Computed values

crystal  space group  case  method  result
CrInTeO6  #163  absolute temperature 600 K  r2SCAN+U  median free path (heat carriers) 35 nm; median speed (heat carriers) 3.4 km/s; median lifetime (heat carriers) 9.9 ps
Bi2O2Se (112) on a K2PdCl4 (201) substrate  -  -  r2SCAN+rVV10  work of separation 0.37 J/m²; shortest distance across 2.72 Å
Pd2CaGe2  #139  (103) face, terminated by Pd over Ge  r2SCAN meta-GGA  surface energy 0.9 J/m2
InOCl  #59  -  r2SCAN+rVV10 shifted to the HSE06 gap  refractive index at long wavelengths 1.85; electronic permittivity 3.44; refractive index at 589 nm 1.89; birefringence at long wavelengths 0.099; birefringence at 589 nm 0.105; Abbe number 33